Task: estimate the r²SCAN result for the (100) surface of Fr2HgF2Cl2 (I4/mmm) (12.4 Å film).
Answer: calculated band gap 2.45 eV